{"formula": "La3RhSn", "sg": "Pnma", "xc": "r²SCAN", "electrons per atom (filled shells, La 5d)": 2.1, "band centre from the Fermi level (filled shells, La 5d) [eV]": -1.81, "electrons per atom (filled shells, La 4f)": 0.2, "band centre from the Fermi level (filled shells, La 4f) [eV]": -1.72, "electrons per atom (filled shells, Rh 4d)": 8.3, "band centre from the Fermi level (filled shells, Rh 4d) [eV]": -2.80}
{"formula": "I4NaPa", "sg": "C2/m", "xc": "r2SCAN+rVV10", "electrons per atom (filled shells, Pa 6d)": 2.3, "electrons per atom (filled shells, Pa 5f)": 2.0, "band centre from the valence band top (filled shells, Pa 5f) [eV]": -0.65, "electrons per atom (filled shells, I 5p)": 5.3, "band centre from the valence band top (filled shells, I 5p) [eV]": -3.72}
{"formula": "PPtRh", "sg": "Pcca", "xc": "r²SCAN", "electrons per atom (filled shells, Rh 4d)": 8.2, "band centre from the Fermi level (filled shells, Rh 4d) [eV]": -3.72, "electrons per atom (filled shells, Pt 5d)": 8.8, "band centre from the Fermi level (filled shells, Pt 5d) [eV]": -4.46, "electrons per atom (filled shells, P 3p)": 3.4, "band centre from the Fermi level (filled shells, P 3p) [eV]": -6.62}
{"formula": "La2NiPd3Ga2", "sg": "P3m1", "xc": "r²SCAN", "electrons per atom (filled shells, La 5d)": 2.0, "band centre from the Fermi level (filled shells, La 5d) [eV]": -2.52, "electrons per atom (filled shells, La 4f)": 0.2, "band centre from the Fermi level (filled shells, La 4f) [eV]": -2.17, "electrons per atom (filled shells, Ni 3d)": 8.9, "band centre from the Fermi level (filled shells, Ni 3d) [eV]": -1.71}